formula  symmetry  case  theory  result
rhombohedral Y2AsS  R-3m  -  G₀W₀@r2SCAN  τ_e at 2 eV (G₀W₀) 6.1 fs; G0W0 electron inelastic mean free path at 2 eV 4.0 nm; G0W0 electron inelastic mean free path at 5 eV 1.0 nm; inelastic lifetime τ of 2 eV holes in the G0W0 approximation 26.2 fs; hot-hole inelastic mean free path λ_h at 2 eV from one-shot GW 9.0 nm
tetragonal Y3C5  P4/mmm  -  G₀W₀@r2SCAN  τ_e at 2 eV (G₀W₀) 4.3 fs; G0W0 electron inelastic mean free path at 2 eV 1.8 nm; G0W0 electron inelastic mean free path at 5 eV 0.6 nm; inelastic lifetime τ of 2 eV holes in the G0W0 approximation 4.1 fs; hot-hole inelastic mean free path λ_h at 2 eV from one-shot GW 1.1 nm
hexagonal Cu3Sn2Sb  P63/mmc  start: r²SCAN  G₀W₀@r2SCAN  τ_e at 2 eV (G₀W₀) 11.8 fs; G0W0 electron inelastic mean free path at 2 eV 11.0 nm; inelastic lifetime τ of 2 eV holes in the G0W0 approximation 12.8 fs; hot-hole inelastic mean free path λ_h at 2 eV from one-shot GW 9.1 nm; G0W0 electron inelastic mean free path at 5 eV 2.8 nm
tetragonal Sc3HfN4  I4/mmm  -  G₀W₀@r2SCAN  τ_e at 2 eV (G₀W₀) 6.5 fs; G0W0 electron inelastic mean free path at 2 eV 5.4 nm; G0W0 electron inelastic mean free path at 5 eV 0.9 nm
La2Ni2Te  P-6m2  -  G₀W₀@r2SCAN  τ_e at 2 eV (G₀W₀) 8.8 fs; G0W0 electron inelastic mean free path at 2 eV 0.6 nm; G0W0 electron inelastic mean free path at 5 eV 0.4 nm; inelastic lifetime τ of 2 eV holes in the G0W0 approximation 3.0 fs; hot-hole inelastic mean free path λ_h at 2 eV from one-shot GW 0.33 nm
hexagonal Sc2NSe  P63/mmc  -  G₀W₀@r2SCAN  τ_e at 2 eV (G₀W₀) 4.0 fs; G0W0 electron inelastic mean free path at 2 eV 1.4 nm; G0W0 electron inelastic mean free path at 5 eV 0.3 nm; inelastic lifetime τ of 2 eV holes in the G0W0 approximation 14.3 fs; hot-hole inelastic mean free path λ_h at 2 eV from one-shot GW 7.0 nm
trigonal Li3Zn5Al3  P3m1  start: r²SCAN  G₀W₀@r2SCAN  τ_e at 2 eV (G₀W₀) 11.1 fs; G0W0 electron inelastic mean free path at 2 eV 9.7 nm; inelastic lifetime τ of 2 eV holes in the G0W0 approximation 6.2 fs; hot-hole inelastic mean free path λ_h at 2 eV from one-shot GW 5.0 nm; G0W0 electron inelastic mean free path at 5 eV 2.3 nm